Formula; Space group; Case; Theory; Remark; Surface energy [J/m2]
zinc-blende GaSb; F-43m; (100) surface; r2SCAN; -; 0.75
Mg2Si5N8; Cc; (111) surface; r2SCAN; may be polar; 2.30
ReRu3(30-31) surface; P63/mmc; -; r2SCAN; -; 3.32
Ca5HP3(11-22) surface; P63/mcm; -; r²SCAN+rVV10; -; 0.96
O3SrTi(10-11) surface; R-3; 13.3 Å thick film; PBEsol+U; doubtful: it includes the strain energy of another functional's geometry; 0.99
BiLa(110) surface; Fm-3m; terminated by half a layer of BiLa, with BiLa beneath; r²SCAN+rVV10; -; 0.93
AlBCuO4(010) surface; Pnma; -; r²SCAN+U; -; 0.95
BaFe4Mn2O11(113) surface; Cc; -; r²SCAN+U; may be polar; 1.42